r²SCAN predicts that Zn₄TiSc₃ (P4/mmm) has an avg. Bader charge (Sc) of 1.44 e, an avg. Bader charge (Ti) of 1.03 e and an avg. Bader charge (Zn) of -1.34 e.

r²SCAN gives ZnFeCa₂N (P4/mmm) an avg. Bader charge (Ca) of 1.34 e, an avg. Bader charge (Fe) of 0.18 e, an avg. Bader charge (Zn) of -1.17 e and an avg. Bader charge (N) of -1.70 e.

r²SCAN gives CuAsOSe (P2₁) an avg. Bader charge (Cu) of 0.37 e, an avg. Bader charge (As) of 1.41 e, an avg. Bader charge (O) of -1.21 e and an avg. Bader charge (Se) of -0.57 e.

r²SCAN predicts that TiHfN (Cmmm) has an avg. Bader charge (Hf) of 0.94 e, an avg. Bader charge (Ti) of 1.09 e and an avg. Bader charge (N) of -2.03 e.

r²SCAN predicts that BaSc₂Se₄O₁₂ (P-1) has an avg. Bader charge (Ba) of 1.72 e, an avg. Bader charge (Sc) of 2.17 e, an avg. Bader charge (Se) of 2.09 e and an avg. Bader charge (O) of -1.20 e.

r²SCAN gives CdPt₂Si (Pmmn) an avg. Bader charge (Pt) of -1.06 e, an avg. Bader charge (Cd) of 0.54 e and an avg. Bader charge (Si) of 1.58 e.

r²SCAN gives SrCa5Mg3 (P63/mcm) an avg. Bader charge (Sr) of 1.00 e, an avg. Bader charge (Ca) of 1.10 e and an avg. Bader charge (Mg) of -2.17 e.

r²SCAN+U gives Sr3Fe2(SeO3)6 (R-3c) an avg. Bader charge (Sr) of 1.71 e, an avg. Bader charge (Fe) of 2.00 e, an avg. Bader charge (Se) of 2.04 e and an avg. Bader charge (O) of -1.19 e.

r²SCAN+rVV10 gives V₂NiSe₄ (P-3m1) an avg. Bader charge (Ni) of 0.60 e, an avg. Bader charge (V) of 1.39 e and an avg. Bader charge (Se) of -0.84 e.

r²SCAN gives Ru₂Cr₂N (R-3m) an avg. Bader charge (Cr) of 1.05 e, an avg. Bader charge (Ru) of -0.30 e and an avg. Bader charge (N) of -1.49 e.

r²SCAN gives NiPuAs (P6₃/mmc) an avg. Bader charge (Pu) of 1.43 e, an avg. Bader charge (Ni) of -0.37 e and an avg. Bader charge (As) of -1.06 e.

r²SCAN gives La2Pt3CuSi4 (P-4m2) an avg. Bader charge (La) of 1.61 e, an avg. Bader charge (Pt) of -1.77 e, an avg. Bader charge (Cu) of -0.16 e and an avg. Bader charge (Si) of 0.56 e.

r²SCAN+rVV10 predicts that Rb₂TeS₃ (P2₁/c) has an avg. Bader charge (Rb) of 0.82 e, an avg. Bader charge (Te) of 1.18 e and an avg. Bader charge (S) of -0.94 e.

r²SCAN predicts that IrRu₂Nb (P4/mmm) has an avg. Bader charge (Nb) of 1.47 e, an avg. Bader charge (Ru) of -0.28 e and an avg. Bader charge (Ir) of -0.91 e.

r²SCAN gives AgCs₃Te₂O₈ (P-3m1) an avg. Bader charge (Cs) of 0.88 e, an avg. Bader charge (Ag) of 0.82 e, an avg. Bader charge (Te) of 3.06 e and an avg. Bader charge (O) of -1.20 e.

r²SCAN predicts that Y2AlF9 (P-3m1) has an avg. Bader charge (Y) of 2.44 e, an avg. Bader charge (Al) of 2.65 e and an avg. Bader charge (F) of -0.84 e.